rhombohedral Lu2SnN (R-3m)
functional: r²SCAN
remark: doubtful
c-axis unscreened plasma energy: 2.305 eV
(ρλ)_c: 55.68 10⁻¹⁶ Ω m²

cubic V6AuSn (Pm-3)
functional: r²SCAN
real part of the dielectric function at 633 nm: 4.7
imaginary part of the dielectric function at 633 nm: 27

2H-WSe2, Cl_Se-Re_W pair
functional: r²SCAN
remark: at or just beyond a band edge in HSE06
(0/1-) thermodynamic transition level above the valence band edge: 1.25 eV

Pm-3m SrTiO3(100) on C2221 Y3TaO7(010)
functional: r2SCAN+rVV10
ideal work of separation: 1.65 J/m2
shortest interatomic distance across the interface: 1.78 Å
interfacial dipole energy: 0.265 eV

orthorhombic Na5PS4Cl2 (Amm2)
functional: r2SCAN shifted to the HSE06 gap
refractive index n along [100] at λ = 589 nm: 1.82
index of refraction for b-polarized light (589 nm): 1.84
refractive index for 589 nm light polarised parallel to the c-axis: 1.85

tetragonal TaRhCoZn (I-4m2), Zn_Rh⁰, relative to the pure elements, supercell of 32 atoms
functional: PBEsol
defect formation energy: 1.8 eV

tetragonal Ga2AsP (100) [zincblende (110)] with a cubic ZrN (100) overlayer
functional: r2SCAN+rVV10
remark: this method failed a lab check: work of separation
ideal work of separation: 1.27 J/m2

CaIn2P2 (R-3m)
functional: r2SCAN+rVV10
remark: without LO-TO splitting
maximum zone-center phonon frequency (no LO-TO splitting): 289 cm^-1

tetragonal LuBiO4 (I41/a)
functional: r²SCAN
m*_DOS (electrons): 0.31 m₀
conduction band effective density of states Nc at 300 K: 4.3e+18 cm^-3
E_CB2 − E_CB1: 1.72 eV
effective mass of a hole (m*h): 3.7 m₀
m*_DOS,h: 8.9 m₀
Nv at 300 K: 6.7e+20 cm^-3

monoclinic Mg6In5Sb (P2/m)
functional: r²SCAN
remark: metallic, and in good metals electrons carry most of the heat
B/G: 3.07
longitudinal sound velocity: 3.64 km s⁻¹
shear wave velocity: 1.74 km s⁻¹
average speed of sound: 1.95 km s⁻¹
θD: 205 K
κ_min: 0.49 W m-1 K-1

orthorhombic NbRu2CoAl2 (Pmma)
functional: r2SCAN+rVV10
heat of formation: -0.5 eV atom⁻¹

orthorhombic Ca3Ni6Sb4As2 (Immm)
functional: r²SCAN
heat of formation: -0.6 eV atom⁻¹

rhombohedral LaCr6S8 (01-12) (R-3), terminated by half a layer of S over Cr
functional: r²SCAN
WF: 4.9 eV

tetragonal (NH4)3KCu2Cl8·4H2O (P-4)
functional: r2SCAN+U+rVV10
electron occupation of the 3p subshell per potassium atom: 6.0
occupied K 3p band center relative to the valence band maximum: -11.70 eV
electron occupation of the 3d subshell per copper atom: 9.2
occupied Cu 3d band center relative to the valence band maximum: -3.37 eV
electron occupation of the 2p subshell per oxygen atom: 5.1
occupied O 2p band center relative to the valence band maximum: -4.84 eV

rhombohedral RbCu(BF4)2 (R-3)
functional: r²SCAN
average electron effective mass: 0.73 m₀

monoclinic TiRuO4 (C2/m)
functional: r²SCAN
heat of formation: -2.1 eV atom⁻¹